DFT results

PBEsol run on Th₇Rh₃ in P6₃mc finished: energy of formation = -0.54 eV/atom; vs measured: formation enthalpy -757.3 kJ/mol (hexagonal, 298 K)
r²SCAN run on GaNbO₃ in P-1 finished: energy of formation = -2.26 eV/atom
SevenNet-0 (machine-learned potential) run on Zr₂CrN in R-3m finished: energy of formation = -0.59 eV/atom
r2SCAN+D3(BJ)-ATM run on Be2ZnCdSe4 in Pm finished: energy of formation = -0.82 eV/atom
BEEF-vdW run on Ti3Cr2 in R-3m finished: energy of formation = 0.01 eV/atom
revPBE+D3 run on zircon-type LuVO₄ finished: energy of formation = -2.88 eV/atom
LDA run on In₃Ba₂SrAsSb₂ in Amm2 (remark: doubtful: it includes the strain energy of another functional's geometry) finished: energy of formation = -0.71 eV/atom
r2SCAN+rVV10 run on LiGaPaCl₆ in P-31c finished: energy of formation = -1.90 eV/atom
PBEsol run on NiAg₂Cu₃ in P2/m finished: energy of formation = 0.13 eV/atom
PBEsol run on Mg₃HgS₂Te₂ in P3m1 finished: energy of formation = -0.86 eV/atom
r²SCAN run on Ga2Al2PN3 in Pmm2 finished: energy of formation = -0.82 eV/atom
r2SCAN+rVV10 run on Ga2S3 in Cmc21 finished: energy of formation = -0.75 eV/atom; vs measured: Ga2S3 (Cc): formation enthalpy -122.8 kcal/mol (298 K)